First-principles data

Formula, Symmetry, Method, Energy above the convex hull [meV/atom], Cohesive energy (E_coh) [eV atom⁻¹], Density of states at the Fermi level [per eV per atom], Bare Sommerfeld coefficient [mJ/(mol K²)], Crystallographic density D_x [g/cm3], SOC-corrected formation energy [eV atom⁻¹]
tetragonal BiIn3Pt12, P4/mmm, DFT (r2SCAN), 15, 5.20, 0.53, 20.0, 18.2, -0.294
CaAu2In, P63/mmc, DFT (r2SCAN), 1, 3.51, 0.37, 3.52, 10.26, -0.683